First-principles data

compound  space group  case  method  remark  (0/+) level relative to the valence band maximum [eV]  (0/+) level's depth below the conduction band minimum [eV]
kermesite (Sb2OS2)  P-1  F on O's site, site 2i at 0.03 0.4 0.07  HSE  further charges may be stable  1.94  0.01